DFT results

Task: estimate the G₀W₀@r²SCAN result for 3R-TaS2 [R3m].
Answer: electron λ_inel (5 eV, G₀W₀) 0.5 nm, quasihole lifetime at 2 eV from one-shot GW 3.5 fs and inelastic scattering length of holes at 2 eV in the G0W0 approximation 1.1 nm